{"compound": "ScGaN2", "space_group": "P3m1, No. 156", "method": "PET-OMAD-S+D3(BJ) (machine-learned potential)", "conventional cell volume [Å³]": 50.03, "number of formula units Z": 1, "volume per atom [Å³]": 12.51}
{"compound": "O3-lithium cobalt oxide", "method": "r2SCAN+U", "conventional cell volume (hexagonal axes) [Å³]": 95.52, "number of formula units Z": 3}
{"compound": "PbMgSSe", "space_group": "Pm, No. 6", "method": "r2SCAN+rVV10", "conventional cell volume [Å³]": 197.2, "number of formula units Z": 2}
{"compound": "Au2RuSe3", "space_group": "P63/mmc", "method": "r2SCAN+rVV10", "conventional cell volume (Z = 2) [Å³]": 249.8}
{"compound": "LaFI2", "space_group": "P63/mmc, No. 194", "method": "HSE06+D3", "conventional cell volume (8 atoms) [Å³]": 255.4, "volume per atom [Å³]": 31.92}
{"compound": "Hf3SiO8", "space_group": "Cmmm, No. 65", "method": "revPBE", "conventional cell volume (24 atoms) [Å³]": 282.9}
{"compound": "PtAgF6", "space_group": "R-3", "method": "r2SCAN meta-GGA", "conventional cell volume (hexagonal axes, 24 atoms) [Å³]": 326.3}
{"compound": "barium tetrafluorostannate (BaSnF4)", "space_group": "P4/nmm, No. 129", "method": "HSE06+D3", "conventional cell volume [Å³]": 201.8, "number of atoms in the cell": 12}
{"compound": "Na2YSbSe4", "space_group": "P2/m, No. 10", "method": "GGA-PBEsol", "conventional cell volume [Å³]": 201.4, "number of formula units Z": 1, "volume per atom [Å³]": 25.17}
{"compound": "Ba3Se2Te", "space_group": "P-3m1, No. 164", "method": "PET-OMat-S+D3(BJ) (machine-learned potential)", "conventional cell volume (Z = 1) [Å³]": 229.2, "volume per atom [Å³]": 38.19}
{"compound": "Fr3K2CuSb2", "space_group": "R-3m, No. 166", "method": "r2SCAN+rVV10", "conventional cell volume (hexagonal axes) [Å³]": 972.0, "number of atoms in the cell": 24}
{"compound": "pyrite-type titanium dioxide", "space_group": "Pa-3, No. 205", "method": "GGA-PBEsol", "conventional cell volume (Z = 4) [Å³]": 113.7, "volume per atom [Å³]": 9.472}
{"compound": "PbSn4SeTe4", "space_group": "I4/mmm, No. 139", "method": "MACE-MPA-0 (machine-learned potential)", "conventional cell volume [Å³]": 644.0, "number of atoms in the cell": 20}
{"compound": "aluminum selenide (Al2Se3)", "space_group": "R-3m, No. 166", "method": "HSE06+D3", "conventional cell volume (hexagonal axes) [Å³]": 304.6, "number of formula units Z": 3, "volume per atom [Å³]": 20.31}
{"compound": "Sr2CaPdPt8", "space_group": "R-3m, No. 166", "method": "r2SCAN meta-GGA", "conventional cell volume (hexagonal axes) [Å³]": 685.4, "number of atoms in the cell": 36, "volume per atom [Å³]": 19.04}
{"compound": "TaTiN2", "space_group": "P-6m2, No. 187", "method": "MACE-MPA-0 (machine-learned potential)", "conventional cell volume (Z = 1) [Å³]": 41.59, "volume per atom [Å³]": 10.40}